Calculated properties

We ran r2SCAN+rVV10 on BaSe(100)/FeSe2(010) and found that its work of interfacial separation is 0.564 J/m², its shortest nearest-neighbour distance across the interface is 3.16 Å and its interface dipole potential is -1.30 eV.